Cs2CdCrCl6 [I4/mmm] by r2SCAN+U+rVV10 → maximum on-site magnetic moment 3.45 Bohr magnetons, saturation magnetisation μ_0M_s 0.17 T, magnetic energy difference ΔE = E_other − EFM (lowest-energy other order) 6 meV per magnetic atom
(C2H6O)(Cl2) [P2/c] by r2SCAN+D4 → theoretical density 1.47 g/cc, ΔE vs. competing phases 302 meV atom⁻¹
vanadium oxymonochloride [Pmmn] by r2SCAN+rVV10 → theoretical density 3.49 g/cc, ΔE vs. competing phases -4 meV atom⁻¹, cohesive energy Ec 5.30 eV/atom [lab value: density 3.45 g/cm³ (TiOCl type, single crystal, calculated from lattice constants, X-ray)]
antifluorite Na2S [Fm-3m], +1.6% biaxial strain in the (001) plane by DFT-LDA → softest optical mode frequency at q = 0 (negative if unstable) 188.2 cm-1
(H3O)Cl [R3m] by GGA-PBE → magnetic moment per atom 0.00 μB per atom
Sb2S3 [R-3m], sheet, 3 layers by SevenNet-l3i5+D3(BJ) (machine-learned potential) → energy of cleavage 0.44 J/m²
AgTa3S6 [P-62m] by r2SCAN+rVV10 → enthalpy of formation -1.07 eV/atom
Hf2N2S [P63/mmc], scandium dopant on a hafnium site by the study of a defect (r2SCAN, against HSE06's band edges) → formation energy of the defect with the Fermi level at mid-gap, under growth conditions that favour it 0.67 eV
NiMo [Pm-3m] by SevenNet-0 (machine-learned potential) (remark: doubtful: the cell is unstable against strain in DFT) → elastic stiffness coefficient c11 119.0 GPa, elastic stiffness coefficient c12 211.7 GPa, elastic stiffness coefficient c44 48.56 GPa
K4TeO5 [I4] by HSE06 hybrid DFT → calculated minimum vertical gap between the valence and conduction bands 3.64 eV
orthorhombic praseodymium scandium oxide by r2SCAN meta-GGA → clamped-ion dielectric permittivity ε(∞) 4.56, lowest optical phonon frequency 93 cm-1, maximum zone-center phonon frequency with LO-TO splitting 670 cm-1, refractive index for light polarised along the slowest principal axis 2.16, maximum principal value of the scandium Born effective charge tensor 4.14 e
HfPd2Au [I4/mmm] by GGA-PBE → enthalpy of formation -0.74 eV/atom
WSSe [P-3m1], two-dimensional crystal, thickness of 4 layers by GGA-PBE → surface electron affinity (EA) 3.56 eV
ScNbSe2Te2, tin dopant on a scandium site in a sheet, Sn doping level: 16.7% by GGA-PBE → work function Φ 5.09 eV
KAu4Sn2 [I4/mcm] by GGA-PBE → magnetic moment per atom 0.00 μB per atom
KNa2Tl2 [R-3m] by r2SCAN meta-GGA → magnetic moment per atom 0.00 μB per atom